DFT results

| Formula | Space group | Case | Method | Result |
|---|---|---|---|---|
| TiAu2 | I4/mmm | - | HSE06 | electronic density of states near the Fermi level (within about 0.4 eV) 0.316 states/eV per atom; spin polarization near the Fermi level 30.36 %; highest spin magnetic moment among all atomic sites 0.732 μ_B |
| CaLa3Se4 | Cmmm | neutral Se interstitial, 32-atom cell | LDA | electronic density of states near the Fermi level (within about 0.4 eV) 0.468 states/eV per atom |
| FeRuZn6 | Cmcm, no. 63 | +1.5% shear, axes [010] and [001] | PBEsol | electronic density of states near the Fermi level (within about 0.4 eV) 0.360 states/eV per atom; highest spin magnetic moment among all atomic sites 2.059 μ_B; elastic strain energy 0.800 meV/atom; shearing stress 1.313 GPa |
| MgScNiCu | F-43m | - | PBEsol | electronic density of states near the Fermi level (within about 0.4 eV) 0.655 states/eV per atom |